Q: What does HSE06 give for LiDySe₂ (R3̄m, No. 166) (remark: 4f levels left out)?
A: The calculated band gap is 2.26 eV.

Task: estimate the EAM (force field) result for L12 PtAu3 (Pm-3m) (+0.5% uniaxial strain along [111]).
Answer: volume 17.3 Å³ per atom